r²SCAN run on Zr9S2 in I41/amd, tetragonal finished: σ_abs/V for a small spherical nanoparticle in water at λ = 400–700 nm = 14 μm²/μm³, σ_abs/V for a small spherical nanoparticle in water at λ = 700–1350 nm = 4.3 μm²/μm³
r2SCAN+rVV10 run on K2TcI4Cl2 in C2/m, monoclinic finished: Bader partial charge averaged over K sites = 0.86 e, Bader partial charge averaged over Tc sites = 1.27 e, Bader partial charge averaged over I sites = -0.45 e, Bader partial charge averaged over Cl sites = -0.61 e